When TiCl4 (titanic chloride) in P2/c, No. 13 is calculated with optB88-vdW, the unit cell volume is 246.9 Å³ and the number of formula units Z is 2.
When Zr2Cu2Au in P4/mbm, No. 127 is calculated with r²SCAN, the unit-cell volume (Z = 2) is 170.8 Å³ and the volume per atom is 17.08 Å³.
When Pb6Se2STe3 in Cm, No. 8 is calculated with r²SCAN, the volume of the conventional unit cell is 758.4 Å³ and the number of atoms in the cell is 24.
When Ta in Im-3m is calculated with GGA-PBEsol, the unit-cell volume is 35.29 Å³ and the number of atoms in the cell is 2.
We ran r2SCAN+D4 on InGaAsP in P1, No. 1 and found that its volume of the unit cell (24 atoms) is 602.4 Å³.
We ran SCAN on MgSc3Cu2 in P4/mmm, No. 123 and found that its cell volume (6 atoms) is 113.9 Å³.
When Nb3Mn3Ge2As in P-62m, No. 189 is calculated with GGA-PBE, the unit cell volume is 133.7 Å³ and the number of formula units Z is 1.
When ZnPtSeO6 in P-31c is calculated with r2SCAN+rVV10, the volume of the unit cell is 187.2 Å³, the number of atoms in the cell is 18 and the volume per atom is 10.40 Å³.